Calculated properties

Q: What does GGA-PBEsol give for LaAg5 in P6/mmm?
A: The resistivity from phonons at 300 K (in the basal plane) is 35.09 μΩ cm, the resistivity from phonons at 300 K (along c) is 12.43 μΩ cm, the electron-phonon coupling constant λ is 0.387 and the electrons' mean free path at 300 K is 7.243 nm.

Task: estimate the r²SCAN result for C2Ga2HfV3 in P3m1 (fixed HfV3Al2C2 cell).
Answer: resistivity from phonons at 300 K (in the basal plane) 31.07 μΩ cm, resistivity from phonons at 300 K (along c) 60.48 μΩ cm, electron-phonon coupling constant λ 0.331 and electrons' mean free path at 300 K 5.303 nm